tetragonal Nb2AuAl (P4/mmm) was studied in r2SCAN, where its energy above the ground-state hull equals 34 meV per atom, its energy of cohesion equals 5.29 eV/atom, its density of states at the Fermi energy equals 0.63 per eV per atom, its γ_band equals 5.96 mJ/(mol K²), its volumetric mass density equals 10.06 g/cm3 and its ΔE_f with SOC equals -0.348 eV/atom.

Within r2SCAN+rVV10, harmonic, at constant volume, monoclinic Sb2As3Se9 (P2_1/c) is found to have a r²SCAN-calculated harmonic lattice heat capacity C_v at 298 K of 333 J/(mol K).

Within r2SCAN, monoclinic ZrMoSb4 (Cm) is found to have an energy above the ground-state hull of 18 meV per atom, an energy of cohesion of 3.88 eV/atom, a density of states at the Fermi energy of 0.07 per eV per atom, a γ_band of 0.96 mJ/(mol K²), a volumetric mass density of 7.97 g/cm3 and a ΔE_f with SOC of -0.299 eV/atom.

orthorhombic Sr3ZnIn2 (Cmmm) was studied in r2SCAN, where its energy above the ground-state hull equals 38 meV per atom, its energy of cohesion equals 2.36 eV/atom, its density of states at the Fermi energy equals 0.58 per eV per atom, its γ_band equals 8.16 mJ/(mol K²) and its volumetric mass density equals 4.80 g/cm3.